Computed values

Mg5SeS4 (I-4) by r2SCANh → energy of formation -1.64 eV per atom
calcite-type iron borate, start: r²SCAN by G0W0@r2SCAN → band gap by G0W0 from r2SCAN 3.26 eV, least direct gap within one spin by G0W0 from r2SCAN 3.27 eV, splitting of the conduction edge between the spins by G0W0 from r2SCAN 0.00 eV, splitting of the valence edge between the spins by G0W0 from r2SCAN 0.00 eV
NaMoO2(PO4) (P21/c) by r2SCAN → electronic permittivity 3.22, lowest optical vibration 44 cm⁻¹, highest vibration at Γ, with the longitudinal shift 1194 cm⁻¹, polar coupling factor 1/ε∞ − 1/ε0 0.227
holmium silver antimonide HoAgSb2 (P4/nmm) by r2SCAN+rVV10 → spin polarisation of the current, negative for the minority spin 0.0 %, root-mean-square Fermi velocity 8.47 10⁵ m/s, lowest plasma frequency of any direction 2.27 eV, resistivity times mean free path 21.7 10⁻¹⁶ Ω m², resistivity times mean free path, along the best axis 16.4 10⁻¹⁶ Ω m², resistivity times mean free path, along the worst axis 60.8 10⁻¹⁶ Ω m²
yttrium copper arsenide YCuAs2 (P21/m) by r2SCAN → net moment 0.00 μB per atom
Li3AuTe2 (Ibam) by a calculation of effective masses (r2SCAN on HSE06's structure, without spin-orbit coupling) → hole mass in the lightest direction 0.67 mₑ, hole mass in the heaviest direction 1.11 mₑ, holes' distance to the next band at their edge 0.40 eV, electrons' least distance to the next band, among the states near their edge 0.30 eV, holes' least distance to the next band, among the states near their edge 0.15 eV
sodium aluminum chromium fluoride NaAlCrF6 (C2/c) by r2SCAN+U (remark: the magnetic order is undecided) → net moment 0.44 μB per atom
sodium mercury scandium telluride NaHgSc2Te4 (P4/mmm) by r2SCAN → volume 27.5 Å³ per atom
vanadium tantalum niobium carbide VTaNbC3 (I4mm) by PET-OMAD-S (machine-learned potential) → lowest optical phonon at the zone centre (negative if imaginary) 136.1 cm⁻¹
intermetallic Nb2V3Ga (P63/mmc) by r2SCAN → Fermi velocity 2.62 10⁵ m/s
full-Heusler NbFe2Al (Fm-3m) by PBEsol → density 7.691 g/cm³, mean distance to the nearest neighbour 2.532 Å, lattice constant a 5.848 Å, mean distance from the Fe site to its 8 nearest neighbours 2.532 Å
hafnium zirconium nickel silicide HfZrNi4Si4 (Cmmm) by PBEsol → mean distance from Hf to its 16 nearest neighbours 2.956 Å
cesium thallium hafnium fluoride CsTlHfF6 (P-3m1) by r2SCAN → density 6.32 g/cm³, cohesive energy 5.03 eV/atom
KFe2As2 (I4/mmm), (101) surface, 7.1 Å film by PBEsol → work function 3.99 eV
barium palladium phosphide BaPd2P2 (I4/mmm) by PBEsol → density of states within about 0.2 eV of the Fermi level 0.399 states/eV per atom, shear modulus (Hill average) 51.51 GPa, Young's modulus (Hill average) 133.5 GPa, elastic constant C11 165.8 GPa, elastic constant C12 80.01 GPa, elastic constant C13 79.87 GPa
2H-silver by PBEsol (remark: without LO-TO splitting) → top optical phonon 174 cm⁻¹
CuHgSCl (Pmma) by HSE06 → calculated least direct gap 2.13 eV
calcium lanthanum titanium oxide CaLa2TiO6 (P21/c) by PBE → net moment 0.00 μB per atom
CsCl-type TiRu, +0.5% (001) biaxial strain by MACE-MPA-0 (machine-learned potential) (remark: without LO-TO splitting) → top optical phonon 206 cm⁻¹
intermetallic KSn (Cmcm) by r2SCAN → calculated band gap 0.00 eV
Y4Te3S4 (C2/m) by r2SCAN → volume 27.9 Å³ per atom
Ge2ON2 (Cmc21) by HSE06 → calculated band gap 4.43 eV
GdTiNbO6 (gadolinium titanium niobate) (P21/c) by r2SCAN+U → largest atomic moment 6.87 μB, magnetisation 0.00 T, lead of parallel spins over the best other order -1 meV per magnetic atom
LaMn2NF4 (I41/a) by r2SCAN+U → largest atomic moment 4.08 μB, magnetisation 0.00 T, lead of parallel spins over the best other order -36 meV per magnetic atom